Computed values

With PBE, we obtain for bismite (Bi2O3) a net magnetic moment of 0.00 μB/formula unit.
With r2SCAN, we obtain for MgZnSi2O6 in P21/c a net magnetic moment of 0.00 μB/formula unit.
Calculations on triclinic CuMnO2 in P-1, #2 with MS0 yield a net magnetic moment of 0.00 μB/formula unit.
With r2SCAN, we obtain for rhombohedral CoNi in R-3m, #166 a net magnetic moment of 2.53 μB/formula unit.
Calculations on triclinic LiV4O10 in P1, #1 with r2SCAN+U (remark: the magnetic order is undecided) yield a net magnetic moment of 0.00 μB/formula unit.
With r2SCAN, we obtain for tetragonal MoNi4Cu2Tl in I-4m2, #119 a net magnetic moment of 0.00 μB/formula unit.
With r2SCAN+D4, we obtain for tetragonal ScPS4 in P4/nbm, #125 a net magnetic moment of 0.00 μB/formula unit.
With r2SCAN, we obtain for cubic La3MgN in Pm-3m, #221 (remark: the magnetic order is undecided) a net magnetic moment of 0.00 μB/formula unit.
With r2SCAN, we obtain for ScSe in P63/mmc a net magnetic moment of 0.00 μB/formula unit.
Calculations on rhombohedral Ca3NiVO6 in R-3c, #167 with HSE06 (remark: doubtful: the run may have ended in a false, metastable or unconverged electronic or spin state; another spin order may be lower) yield a net magnetic moment of 1.00 μB/formula unit.
With r2SCAN, we obtain for orthorhombic BeSiS3 in C2221, #20 a net magnetic moment of 0.00 μB/formula unit.
Calculations on orthorhombic MnGeO4 in Cmmm, #65 with HSE06 (remark: not the ground state) yield a net magnetic moment of 3.0 μB/formula unit.
Calculations on tetragonal WMoO4 in P-421m, #113 with r2SCAN+U yield a net magnetic moment of 0.00 μB/formula unit.
With r2SCAN+rVV10, we obtain for orthorhombic Ba3Zn in Cmcm, #63 a net magnetic moment of 0.73 μB/formula unit.
Calculations on FeO in P21/c with r2SCAN yield a net magnetic moment of 0.00 μB/formula unit.
Calculations on monoclinic Fe3Pt5Co2 in P2/m, #10 with BEEF-vdW (remark: another spin order may be lower) yield a net magnetic moment of 14.86 μB/formula unit.